Within MACE-MPA-0 (machine-learned potential), Al(Mg)^0 (next to 4 Al, 9 Mg and 1 Sr) in SrMg7Al5 (#8) (vs. pure elements, 26 atoms/cell) is found to have a formation energy E_f of 0.2 eV. Within HSE06 hybrid DFT, CaCuScSe3 (Cmcm) is found to have a calculated min. direct gap of 1.75 eV and a calculated energy gap including spin-orbit interaction of 1.44 eV. Within the study of adsorption in HSE06+D4 (starting from r²SCAN's structures), the (110) surface of Ca2CdN2 (I4/mmm) is found to have an energy change on oxygen adsorption using the HSE06 hybrid functional with Grimme's D4 dispersion of 1.17 eV. Within r²SCAN+SOC, Au(Cu) in NiCuAl2 (#225) (1 out of 8) is found to have a density of states N(E) averaged over approximately EF ± 0.4 eV of 0.228 states/eV per atom. The 121Sb Mössbauer spectrum of Sn4SbSe7 (Cm) was studied in r²SCAN+rVV10, where its δ(Sb) relative to InSb equals -6.07 mm/s, its Sb quadrupole coupling constant equals 2.88 mm/s, its principal component of the electric field gradient at the antimony site equals -6.57 ×10²¹ V/m² and its EFG asymmetry (Sb) equals 0.18. boron trisulfide (#14) was studied in r²SCAN+rVV10, where its mean B Bader volume equals 4.3 Å^3 and its mean S Bader volume equals 29.9 Å^3. Within r²SCAN+rVV10, the 119Sn Mössbauer effect in NaSnAsSe3 (#11) is found to have a tin isomer shift referenced to SnO2 or CaSnO3 of 3.51 mm/s, a Mössbauer quadrupole splitting of tin of 0.60 mm/s, a principal component of the electric field gradient at the tin site of -6.65 ×10²¹ V/m² and an EFG asymmetry (Sn) of 0.71. Al2CrS4 (I-4) was studied in r2SCAN meta-GGA, where its shear modulus μ equals 20.8 GPa, its Young's modulus of elasticity equals 53.9 GPa, its transverse contraction ratio equals 0.30, its calculated density equals 2.54 g/cc, its bulk modulus equals 42.9 GPa and its AU equals 1.2. In experiments on Al2CrS4 (spinel, Fd-3m), the density is 3.18 g/cm³ (X-ray density). Within r²SCAN+rVV10, BiSc3Te2 (#71) is found to have a bulk modulus B0 of 68 GPa. Within DFT-LDA, NaAlPoTe (Ima2) (remark: doubtful: it includes the strain energy of another functional's geometry) is found to have a formation energy from the elements of -0.5 eV/atom. Within revPBE+D3, wurtzite-derived Zn2PN3 is found to have an atomic volume of 10 Å³/atom. glassy In2O3-SiO2-ZnO (molar ratio 53.8:32.3:13.8) was studied in r²SCAN+rVV10 (remark: a learned potential made the glass), where its κ_min (Cahill-Pohl, 300 K) equals 0.92 W/mK, its Cahill-Pohl minimum thermal conductivity at high temperature equals 1.0 W/mK, its speed of sound (longitudinal) equals 4.98 km/s and its shear sound velocity equals 2.58 km/s. Within GGA-PBEsol, Bi3O4Br (#123) is found to have a lowest Γ-point phonon frequency excluding acoustic modes (imaginary reported as negative) of 55.24 1/cm, a ⟨ε∞⟩ of 6.840, a long-wavelength index of refraction (isotropic average) of 2.615 and a birefringence (ne − no) of -0.193. HfZr3Ir2 (Pmc21) was studied in r2SCAN meta-GGA, where its average interband dielectric loss factor ε″ over the 800–2500 nm band equals 30. YCo2Sb2 (#139) was studied in r2SCAN meta-GGA (remark: metallic, and in good metals electrons carry most of the heat), where its K/G equals 2.60, its longitudinal elastic wave velocity (vl) equals 4.58 km/s, its transverse wave speed cT equals 2.31 km/s, its mean sound velocity vm equals 2.59 km/s, its characteristic Debye temperature Θ equals 288 K and its κph,min equals 0.71 W/mK. AuIrS2 (#166) was studied in r²SCAN shifted to the HSE06 gap, where its zero-frequency electronic refractive index equals 3.10, its high-frequency dielectric constant ε∞ equals 9.64, its refractive index at a wavelength of 589 nm equals 3.47, its birefringence Δn at long wavelengths equals 0.126, its birefringence at 589 nm equals 0.254 and its direct absorption onset at α = 1 μm⁻¹ equals 2.51 eV.